First-principles data

Ca2La3Sb3O14 (No. 166) | r2SCAN | vibrational Helmholtz free energy at 50 K 63 meV per atom | vibrational Helmholtz free energy at 100 K 61 meV per atom | vibrational Helmholtz free energy at 200 K 52 meV per atom | vibrational Helmholtz free energy at 298 K 34 meV per atom | vibrational Helmholtz free energy at 600 K -55 meV per atom | vibrational Helmholtz free energy at 1000 K -230 meV per atom
CaPdP2O7 (No. 74) | r2SCAN | vibrational Helmholtz free energy at 50 K 90 meV per atom | vibrational Helmholtz free energy at 100 K 89 meV per atom | vibrational Helmholtz free energy at 200 K 81 meV per atom | vibrational Helmholtz free energy at 298 K 66 meV per atom | vibrational Helmholtz free energy at 600 K -9 meV per atom | vibrational Helmholtz free energy at 1000 K -160 meV per atom
V2MoSiO6 (No. 1) | r²SCAN+U | vibrational Helmholtz free energy at 50 K 79 meV per atom | vibrational Helmholtz free energy at 100 K 78 meV per atom | vibrational Helmholtz free energy at 200 K 73 meV per atom | vibrational Helmholtz free energy at 298 K 62 meV per atom | vibrational Helmholtz free energy at 600 K -7 meV per atom | vibrational Helmholtz free energy at 1000 K -151 meV per atom
Cu2HgSiSe2S2 (No. 5) | r2SCAN | vibrational Helmholtz free energy at 50 K 34 meV per atom | vibrational Helmholtz free energy at 100 K 29 meV per atom | vibrational Helmholtz free energy at 200 K 7 meV per atom | vibrational Helmholtz free energy at 298 K -24 meV per atom | vibrational Helmholtz free energy at 600 K -163 meV per atom | vibrational Helmholtz free energy at 1000 K -406 meV per atom
Sr2CrPaS6 (No. 14) | r2SCAN | vibrational Helmholtz free energy at 50 K 34 meV per atom | vibrational Helmholtz free energy at 100 K 31 meV per atom | vibrational Helmholtz free energy at 200 K 13 meV per atom | vibrational Helmholtz free energy at 298 K -16 meV per atom | vibrational Helmholtz free energy at 600 K -145 meV per atom | vibrational Helmholtz free energy at 1000 K -375 meV per atom
KPrSiS4 (P21) | r²SCAN+rVV10 | vibrational Helmholtz free energy at 50 K 41 meV per atom | vibrational Helmholtz free energy at 100 K 37 meV per atom | vibrational Helmholtz free energy at 200 K 20 meV per atom | vibrational Helmholtz free energy at 298 K -7 meV per atom | vibrational Helmholtz free energy at 600 K -131 meV per atom | vibrational Helmholtz free energy at 1000 K -354 meV per atom
KZn4Sb3O12 (No. 146) | r2SCAN | vibrational Helmholtz free energy at 50 K 66 meV per atom | vibrational Helmholtz free energy at 100 K 65 meV per atom | vibrational Helmholtz free energy at 200 K 55 meV per atom | vibrational Helmholtz free energy at 298 K 38 meV per atom | vibrational Helmholtz free energy at 600 K -50 meV per atom | vibrational Helmholtz free energy at 1000 K -221 meV per atom
Cs2Gd6N2Te7 (No. 12) | r²SCAN+rVV10 | vibrational Helmholtz free energy at 50 K 24 meV per atom | vibrational Helmholtz free energy at 100 K 16 meV per atom | vibrational Helmholtz free energy at 200 K -12 meV per atom | vibrational Helmholtz free energy at 298 K -52 meV per atom | vibrational Helmholtz free energy at 600 K -216 meV per atom | vibrational Helmholtz free energy at 1000 K -494 meV per atom
CaSc2O4 (No. 62) | r2SCAN | vibrational Helmholtz free energy at 50 K 65 meV per atom | vibrational Helmholtz free energy at 100 K 64 meV per atom | vibrational Helmholtz free energy at 200 K 57 meV per atom | vibrational Helmholtz free energy at 298 K 43 meV per atom | vibrational Helmholtz free energy at 600 K -37 meV per atom | vibrational Helmholtz free energy at 1000 K -199 meV per atom
LiCrW2O8 (No. 15) | r²SCAN+U | vibrational Helmholtz free energy at 50 K 76 meV per atom | vibrational Helmholtz free energy at 100 K 75 meV per atom | vibrational Helmholtz free energy at 200 K 68 meV per atom | vibrational Helmholtz free energy at 298 K 54 meV per atom | vibrational Helmholtz free energy at 600 K -23 meV per atom | vibrational Helmholtz free energy at 1000 K -179 meV per atom
KPF6 (No. 148) | r2SCAN | vibrational Helmholtz free energy at 50 K 70 meV per atom | vibrational Helmholtz free energy at 100 K 67 meV per atom | vibrational Helmholtz free energy at 200 K 54 meV per atom | vibrational Helmholtz free energy at 298 K 33 meV per atom | vibrational Helmholtz free energy at 600 K -64 meV per atom | vibrational Helmholtz free energy at 1000 K -246 meV per atom
Ca2Ga2O5 (No. 46) | r2SCAN | vibrational Helmholtz free energy at 50 K 62 meV per atom | vibrational Helmholtz free energy at 100 K 61 meV per atom | vibrational Helmholtz free energy at 200 K 52 meV per atom | vibrational Helmholtz free energy at 298 K 36 meV per atom | vibrational Helmholtz free energy at 600 K -52 meV per atom | vibrational Helmholtz free energy at 1000 K -225 meV per atom
MgSnTeO6 (No. 150) | r2SCAN | vibrational Helmholtz free energy at 50 K 76 meV per atom | vibrational Helmholtz free energy at 100 K 75 meV per atom | vibrational Helmholtz free energy at 200 K 68 meV per atom | vibrational Helmholtz free energy at 298 K 55 meV per atom | vibrational Helmholtz free energy at 600 K -20 meV per atom | vibrational Helmholtz free energy at 1000 K -173 meV per atom
BaF4 (P21/m) | r2SCAN | vibrational Helmholtz free energy at 50 K 39 meV per atom | vibrational Helmholtz free energy at 100 K 36 meV per atom | vibrational Helmholtz free energy at 200 K 18 meV per atom | vibrational Helmholtz free energy at 600 K -133 meV per atom | vibrational Helmholtz free energy at 1000 K -356 meV per atom
Ruddlesden-Popper Sr3Mn2O7 | r²SCAN+U | vibrational Helmholtz free energy at 50 K 60 meV per atom | vibrational Helmholtz free energy at 100 K 58 meV per atom | vibrational Helmholtz free energy at 200 K 49 meV per atom | vibrational Helmholtz free energy at 298 K 32 meV per atom | vibrational Helmholtz free energy at 600 K -57 meV per atom | vibrational Helmholtz free energy at 1000 K -233 meV per atom
SnN2S2 (No. 12) | r²SCAN+rVV10 | vibrational Helmholtz free energy at 50 K 57 meV per atom | vibrational Helmholtz free energy at 100 K 52 meV per atom | vibrational Helmholtz free energy at 200 K 30 meV per atom | vibrational Helmholtz free energy at 600 K -138 meV per atom | vibrational Helmholtz free energy at 1000 K -376 meV per atom
Cs3CdCl5 (I4/mcm) | r²SCAN+rVV10 | vibrational Helmholtz free energy at 50 K 17 meV per atom | vibrational Helmholtz free energy at 100 K 7 meV per atom | vibrational Helmholtz free energy at 200 K -26 meV per atom | vibrational Helmholtz free energy at 298 K -71 meV per atom | vibrational Helmholtz free energy at 600 K -253 meV per atom | vibrational Helmholtz free energy at 1000 K -554 meV per atom
Lu2SiO5 (No. 14) | r2SCAN | vibrational Helmholtz free energy at 50 K 75 meV per atom | vibrational Helmholtz free energy at 100 K 74 meV per atom | vibrational Helmholtz free energy at 200 K 65 meV per atom | vibrational Helmholtz free energy at 298 K 49 meV per atom | vibrational Helmholtz free energy at 600 K -35 meV per atom | vibrational Helmholtz free energy at 1000 K -199 meV per atom
Y2Bi4S9 (No. 165) | r²SCAN+rVV10 | vibrational Helmholtz free energy at 50 K 29 meV per atom | vibrational Helmholtz free energy at 100 K 24 meV per atom | vibrational Helmholtz free energy at 200 K 1 meV per atom | vibrational Helmholtz free energy at 298 K -31 meV per atom | vibrational Helmholtz free energy at 600 K -175 meV per atom | vibrational Helmholtz free energy at 1000 K -426 meV per atom
CaV2O4 (No. 70) | r²SCAN+U | vibrational Helmholtz free energy at 50 K 68 meV per atom | vibrational Helmholtz free energy at 100 K 67 meV per atom | vibrational Helmholtz free energy at 200 K 60 meV per atom | vibrational Helmholtz free energy at 298 K 47 meV per atom | vibrational Helmholtz free energy at 600 K -32 meV per atom | vibrational Helmholtz free energy at 1000 K -191 meV per atom
Cs4SrI6 (No. 167) | r²SCAN+rVV10 | vibrational Helmholtz free energy at 50 K 8 meV per atom | vibrational Helmholtz free energy at 100 K -6 meV per atom | vibrational Helmholtz free energy at 200 K -48 meV per atom | vibrational Helmholtz free energy at 298 K -103 meV per atom | vibrational Helmholtz free energy at 600 K -317 meV per atom | vibrational Helmholtz free energy at 1000 K -660 meV per atom
MgTa2O6 (Pmn21) | r2SCAN | vibrational Helmholtz free energy at 50 K 69 meV per atom | vibrational Helmholtz free energy at 100 K 68 meV per atom | vibrational Helmholtz free energy at 200 K 60 meV per atom | vibrational Helmholtz free energy at 298 K 44 meV per atom | vibrational Helmholtz free energy at 600 K -39 meV per atom | vibrational Helmholtz free energy at 1000 K -204 meV per atom
Cu2Mg11O13 (No. 12) | r2SCAN | vibrational Helmholtz free energy at 50 K 71 meV per atom | vibrational Helmholtz free energy at 100 K 70 meV per atom | vibrational Helmholtz free energy at 200 K 65 meV per atom | vibrational Helmholtz free energy at 298 K 53 meV per atom | vibrational Helmholtz free energy at 600 K -19 meV per atom | vibrational Helmholtz free energy at 1000 K -170 meV per atom
Al5C3N (P63/mmc) | r2SCAN | vibrational Helmholtz free energy at 50 K 89 meV per atom | vibrational Helmholtz free energy at 100 K 89 meV per atom | vibrational Helmholtz free energy at 200 K 85 meV per atom | vibrational Helmholtz free energy at 298 K 75 meV per atom | vibrational Helmholtz free energy at 600 K 14 meV per atom | vibrational Helmholtz free energy at 1000 K -119 meV per atom
PdTiO4 (No. 65) | r2SCAN | vibrational Helmholtz free energy at 50 K 74 meV per atom | vibrational Helmholtz free energy at 100 K 73 meV per atom | vibrational Helmholtz free energy at 200 K 66 meV per atom | vibrational Helmholtz free energy at 298 K 53 meV per atom | vibrational Helmholtz free energy at 600 K -23 meV per atom | vibrational Helmholtz free energy at 1000 K -177 meV per atom
LiUO2(PO4)·4H2O (No. 85) | r²SCAN+rVV10 | vibrational Helmholtz free energy at 50 K 169 meV per atom | vibrational Helmholtz free energy at 100 K 167 meV per atom | vibrational Helmholtz free energy at 200 K 160 meV per atom | vibrational Helmholtz free energy at 298 K 147 meV per atom | vibrational Helmholtz free energy at 600 K 81 meV per atom | vibrational Helmholtz free energy at 1000 K -50 meV per atom
SnS (No. 19) | r²SCAN+rVV10 | vibrational Helmholtz free energy at 50 K 27 meV per atom | vibrational Helmholtz free energy at 100 K 21 meV per atom | vibrational Helmholtz free energy at 200 K -3 meV per atom | vibrational Helmholtz free energy at 298 K -38 meV per atom | vibrational Helmholtz free energy at 600 K -187 meV per atom | vibrational Helmholtz free energy at 1000 K -446 meV per atom
CeRu4P12 (Im-3) | r2SCAN | vibrational Helmholtz free energy at 50 K 54 meV per atom | vibrational Helmholtz free energy at 100 K 53 meV per atom | vibrational Helmholtz free energy at 200 K 44 meV per atom | vibrational Helmholtz free energy at 298 K 27 meV per atom | vibrational Helmholtz free energy at 600 K -66 meV per atom | vibrational Helmholtz free energy at 1000 K -245 meV per atom
MgSn2O3 (No. 62) | r2SCAN | vibrational Helmholtz free energy at 50 K 54 meV per atom | vibrational Helmholtz free energy at 100 K 52 meV per atom | vibrational Helmholtz free energy at 200 K 40 meV per atom | vibrational Helmholtz free energy at 298 K 20 meV per atom | vibrational Helmholtz free energy at 600 K -81 meV per atom | vibrational Helmholtz free energy at 1000 K -272 meV per atom
TaIr7 (Fm-3m) | r2SCAN | vibrational Helmholtz free energy at 50 K 26 meV per atom | vibrational Helmholtz free energy at 100 K 22 meV per atom | vibrational Helmholtz free energy at 200 K 2 meV per atom | vibrational Helmholtz free energy at 298 K -30 meV per atom | vibrational Helmholtz free energy at 600 K -171 meV per atom | vibrational Helmholtz free energy at 1000 K -418 meV per atom
Sm2Zn(SO4)2(TeO3)2 (No. 2) | r2SCAN | vibrational Helmholtz free energy at 50 K 78 meV per atom | vibrational Helmholtz free energy at 100 K 76 meV per atom | vibrational Helmholtz free energy at 200 K 65 meV per atom | vibrational Helmholtz free energy at 298 K 47 meV per atom | vibrational Helmholtz free energy at 600 K -42 meV per atom | vibrational Helmholtz free energy at 1000 K -212 meV per atom
Co (No. 225) | r2SCAN | vibrational Helmholtz free energy at 50 K 39 meV per atom | vibrational Helmholtz free energy at 100 K 37 meV per atom | vibrational Helmholtz free energy at 200 K 25 meV per atom | vibrational Helmholtz free energy at 298 K 2 meV per atom | vibrational Helmholtz free energy at 600 K -110 meV per atom | vibrational Helmholtz free energy at 1000 K -318 meV per atom